First-principles data

Task: estimate the GGA-PBEsol result for In$_3$SbTe$_2$ (Immm).
Answer: volume of the unit cell (12 atoms) 341.7 Å³

Task: estimate the PET-MAD-S 1.6+D3(BJ) (machine-learned potential) result for SiCl$_2$ (Pnma).
Answer: unit cell volume (12 atoms) 328.2 Å³

Task: estimate the GGA-PBEsol result for Ti$_3$O$_4$ (I4/mmm).
Answer: volume of the conventional unit cell 136.1 Å³ and number of formula units Z 2

Task: estimate the TM result for Cu5InAl4 (P4/mmm) (remark: doubtful: the cell isn't fully relaxed).
Answer: cell volume V (10 atoms) 135.9 Å³

Task: estimate the PET-MAD-S 1.6 (machine-learned potential) result for AuLiO (Fddd).
Answer: cell volume V 617.0 Å³, number of formula units Z 16 and volume per atom 12.85 Å³

Task: estimate the PET-MAD-S 1.6 (machine-learned potential) result for TaSiC$_2$ (P6$_3$mc).
Answer: unit cell volume (Z = 2) 97.87 Å³

Task: estimate the GGA-PBEsol result for ordered Sc$_{0.5}$Ga$_{0.5}$N (P-4m2).
Answer: unit-cell volume (4 atoms) 51.14 Å³ and volume per atom 12.78 Å³

Task: estimate the r²SCAN result for Hf5Fe4Zn (P4/mmm).
Answer: unit cell volume 157.2 Å³ and number of formula units Z 1